LuNi2Sb in P63/mmc was studied in PET-OMat-S (machine-learned potential), where its cell volume (8 atoms) equals 135.6 Å³.